Crystal & Symmetry & Method & Unscreened plasma frequency along a [eV] & b-axis plasma frequency [eV] & Intraband plasma frequency for c-axis polarisation [eV] & Free-carrier plasma frequency along the direction where it is highest [eV] \\
\hline
Bi4FO11Rb4 & P4/mmm & r2SCAN+rVV10 & 3.14 & 3.14 & 1.38 & 3.14 \\
Au2PdTe6 & P-31m & r2SCAN+rVV10 & 5.93 & 5.93 & 6.71 & 6.71 \\
As2Pt2Sr & P2_1/c & r2SCAN+rVV10 & 2.11 & 3.85 & 2.76 & 3.85 \\